Simulation summary

r2SCAN+U run on KNi2CoO6 (space group C2/m) finished: total magnetic moment per formula unit = 0.00 Bohr magnetons
PBE run on Cs2Pd3S4 (space group Fmmm) finished: total magnetic moment per formula unit = 0.00 Bohr magnetons
r2SCAN+U run on trirutile Cr2TeO6 finished: total magnetic moment per formula unit = 0.00 Bohr magnetons
r2SCAN+rVV10 run on PdPtS2 (space group P42/m) finished: total magnetic moment per formula unit = 0.00 Bohr magnetons
r²SCAN run on CdBF4 (space group C2/m) finished: total magnetic moment per formula unit = 0.00 Bohr magnetons
HSE06 run on La15ScMo8O48 (space group Cm) finished: total magnetic moment per formula unit = 0.00 Bohr magnetons
r²SCAN run on NaCu4S4 (space group P-3m1) finished: total magnetic moment per formula unit = 0.00 Bohr magnetons
r2SCAN+rVV10 run on Bi2TeO4Br2 (space group Imm2) finished: total magnetic moment per formula unit = 0.00 Bohr magnetons
LDA run on ZrMo3S5Te3 (space group P3m1) finished: total magnetic moment per formula unit = 0.00 Bohr magnetons
PBEsol run on ZrNb3CrN5 (space group R3m) (remark: another spin order may be lower) finished: total magnetic moment per formula unit = 1.94 Bohr magnetons
PBE+U run on Sr4Co2In2O9 (space group Fmmm) finished: total magnetic moment per formula unit = 0.00 Bohr magnetons
HSEsol run on CaHfO2 (space group R3m) finished: total magnetic moment per formula unit = 0.00 Bohr magnetons